Ge7Hf6Ni16 [#225] by r²SCAN -> average partial charge on hafnium by Bader partitioning 1.56 e, average partial charge on nickel by Bader partitioning -0.49 e, average partial charge on germanium by Bader partitioning -0.21 e
Co4Ga6La [#187] by r²SCAN -> average partial charge on lanthanum by Bader partitioning 1.48 e, average partial charge on cobalt by Bader partitioning -0.44 e, average partial charge on gallium by Bader partitioning 0.05 e
Ag3AuLa2 [#25] by r²SCAN -> average partial charge on lanthanum by Bader partitioning 1.53 e, average partial charge on silver by Bader partitioning -0.65 e, average partial charge on gold by Bader partitioning -1.10 e
C17H15BrO2S [#2] by r²SCAN+rVV10 -> average partial charge on carbon by Bader partitioning 0.02 e, average partial charge on hydrogen by Bader partitioning 0.05 e, average partial charge on oxygen by Bader partitioning -1.24 e, average partial charge on sulfur by Bader partitioning 1.38 e, average partial charge on bromine by Bader partitioning -0.09 e